Simulation summary

NiSi(001)/Si(001) junction with W replacing Ni at the interface, 1.12×10¹⁴ atoms/cm² by HSE06 (remark: a lone dopant may differ; an idealized interface; the same calculation in r2SCAN failed its lab check) -> Schottky barrier height for electrons 0.81 eV, Φ_Bp 0.34 eV
Ag5 Cl2 P1 S4 (Amm2) by r²SCAN -> elastic constant C11 73.6 GPa, elastic constant C12 40.8 GPa, elastic constant C13 40.9 GPa, elastic constant C22 84.7 GPa, elastic constant C23 43.9 GPa, elastic constant C33 51.6 GPa
NaMnP (sodium manganese phosphide) (P4/nmm) by r²SCAN -> hull distance 0.0 meV/atom, E_coh 3.28 eV per atom, theoretical density 3.22 g/cc; vs lab value: density 3.13 g/cm³ (Cu2Sb type, measured density)
Mn2Te2Se (R-3m) by r2SCAN + spin-orbit coupling -> MCA constant -5.23 MJ/m³, magnetic anisotropy ΔE -2.0 meV per magnetic atom, total spin magnetisation (μ₀M_spin) 0.77 T
BaMnP2S8 (P-3) by r²SCAN -> band center ε_3p − E_VBM of occupied S states -2.58 eV
amorphous As21Ge5Te74 by r2SCAN+rVV10 (remark: a learned potential made the glass; its conductivities tend to be high) -> Cahill-Pohl minimum thermal conductivity at 300 K 0.23 W/m·K, Cahill–Pohl κ_min in the high-temperature limit 0.24 W/m·K, longitudinal speed of sound 2.15 km/s, shear wave speed 1.16 km/s
Pt-Ag-Ga compound Pt9AgGa2 (P4/mmm) by r²SCAN -> resistivity–mean free path product along the worst axis 13.0 ×10⁻¹⁶ Ω m²
CuTe (P63mc) by r2SCAN+rVV10 -> total magnetic moment per atom 0.00 μB/atom
La6CoRh2 (P21/c) by r²SCAN -> minimum lanthanum–cobalt bond distance d_min 2.62 Å, minimum lanthanum–rhodium bond distance d_min 2.83 Å
DyHoCBr2 (P3m1) by r2SCAN+rVV10 (remark: 4f levels left out) -> hull distance 0.0 meV/atom, theoretical density 7.11 g/cc
HgCl2 (Pnma) by rev-vdW-DF2 -> frequency of the highest optical mode at q = 0 neglecting LO–TO splitting 361 cm-1, Raman shift of the most intense peak 292.7 cm-1
Cs4Na2BiSb (P-6m2) by r2SCAN+rVV10 -> hull distance 1 meV/atom, E_coh 1.89 eV per atom, theoretical density 4.15 g/cc, formation energy with SOC -0.550 eV per atom
CaLaPdSi3 (Fmmm) by r²SCAN -> mean imaginary dielectric constant ε₂ due to interband transitions at wavelengths of 800 to 2500 nm 21
C13H23ClO (P21) by r2SCAN+rVV10 -> modulus of the chlorine nuclear quadrupole coupling e²Qq/h 62.1 MHz, frequency of the uppermost Cl NQR line 31.0 MHz
Co3NiN (Pm-3m) by r²SCAN -> atomic volume 10.1 Å^3/atom
K2PdAs2 (potassium palladium arsenide) (Cmcm), (100) face, outermost layer As, subsurface K2Pd by r2SCAN+rVV10 -> As surface-atom displacement along the outward normal, referenced to the slab center -0.10 Å